We ran r2SCAN+rVV10 shifted to the HSE06 gap on C$_{30}$H$_{18}$O$_{6}$ (space group P$\bar{1}$) and found that its E$_{onset}$ (direct absorption, α = 1/μm) is 2.97 eV, its computed E$_{onset}$ − E$_{g}$ is 0.02 eV, its E$_{onset}$ (direct absorption, α = 10/μm) is 3.10 eV, its direct absorption coefficient at 589 nm is 0.00 per μm and its ideal PCE at 0.5 μm absorber thickness (direct transitions only) is 4.9 %.
When Cr$_{3}$O$_{8}$ (chromium oxide) (space group Cmmm) is calculated with r2SCAN (remark: the magnetic order is undecided), the net magnetic moment μ is 0.02 μB per atom.
When Be$_{2}$SnSiAs$_{4}$(001) surface (space group I$\bar{4}$) (terminated by a half-occupied layer of BeSn, with 2 As beneath, from the bulk band edges) is calculated with HSE06, the surface electron affinity (EA) is 3.58 eV.
When the V-Pt-Al compound VPtAl$_{2}$ (space group P4/mmm) is calculated with r2SCAN, the EFG tensor eigenvalue V$_{zz}$ for V is 1.19 ×10²¹ V/m², the asymmetry parameter of the electric field gradient at V is 0.00, the V quadrupolar coupling constant C$_{Q}$ (absolute value) is 1.49 MHz, the highest V NQR frequency is 0.320 MHz, the EFG tensor eigenvalue V$_{zz}$ for Al is 0.75 ×10²¹ V/m² and the asymmetry parameter of the electric field gradient at Al is 0.30.
We ran r2SCAN0+SOC on sodium selenate (space group I$\bar{4}$2m) and found that its computed electronic band gap is 6.97 eV.
When Zn$_{5}$SSe$_{2}$Te$_{2}$ (space group R3m) is calculated with Stillinger-Weber (force field) (remark: without LO-TO splitting), the highest-frequency Γ mode without LO–TO splitting is 417 cm^-1.
When La on Zr's site next to Y on Zr's site in HfZrO4 (space group Pc) (an ordered alloy) is calculated with HSE06, the binding energy (energy cost of separating the pair) for (La$_\text{Zr}$–Y$_\text{Zr}$)$^{0}$ from La$_\text{Zr}^{0}$ + Y$_\text{Zr}^{0}$ is 0.66 eV and the binding energy (energy cost of separating the pair) for (La$_\text{Zr}$–Y$_\text{Zr}$)$^{2-}$ from La$_\text{Zr}^{-}$ + Y$_\text{Zr}^{-}$ is -0.15 eV.
We ran r2SCAN on Fe$_{18}$Al$_{20}$Ge (iron aluminum germanide) (space group P2/m) and found that its maximum local moment m$_{max}$ is 2.31 μ_B, its magnetic polarization J is 0.00 T, its absolute spin polarisation at the Fermi level is 0.00 % and its energy of the lowest non-ferromagnetic order relative to the ferromagnetic state is -5 meV per magnetic atom.
We ran HSE06 on C$_{10}$H$_{16}$O$_{5}$ (space group P2$_{1}$) and found that its computed lowest direct bandgap is 5.87 eV and its computed E$_{g}$ (with SOC) is 5.87 eV.
We ran r2SCAN+rVV10 on In$_{2}$Se$_{5}$ (indium selenide) (space group C2/m) and found that its elastic constant C$_{46}$ is -2.4 GPa.
We ran r2SCAN on antiperovskite Dy$_{3}$AlC and found that its formation energy is -0.53 eV atom⁻¹.
We ran r2SCAN on Mg$_{4}$InGa$_{7}$Te$_{16}$ (magnesium indium gallium telluride) (space group P$\bar{4}$) and found that its volume is 33.2 Å3/atom.
When HfTiZr$_{2}$O$_{2}$ (hafnium titanium zirconium oxide) (space group Cm) is calculated with r2SCAN, the volume is 14.9 Å3/atom.
We ran r2SCAN+rVV10 on Sr$_{2}$HfS$_{4}$ (strontium hafnium sulfide) (space group P2$_{1}$/m) and found that its mean atoms-in-molecules (AIM) charge on Sr is 1.57 e, its mean atoms-in-molecules (AIM) charge on Hf is 2.06 e and its mean atoms-in-molecules (AIM) charge on S is -1.30 e.
We ran BLYP on ordered Rb$_{1.5}$K$_{0.5}$S (space group P$\bar{4}$m2) and found that its c$_{44}$ is 5.58 GPa, its ν (Hill average) is 0.288, its v$_{L}$ (polycrystal) is 3.151 km/s, its shear sound speed (polycrystalline) is 1.719 km/s and its θ$_{D}$ from elastic constants is 165.8 K.
We ran LDA on the F$_\text{O}$ defect (2-fold site) in Ba$_{5}$V$_{5}$O$_{14}$ (barium vanadium oxide) (space group P$\bar{3}$m1) (1 out of 14) and found that its density of states N(E) averaged over approximately E$_{F}$ ± 0.4 eV is 0.437 states/eV per atom, its degree of spin polarisation around E$_{F}$ is 49.96 %, its total spin moment per cell is 6.001 μ_B and its maximum atom-resolved spin moment is 1.660 μ_B.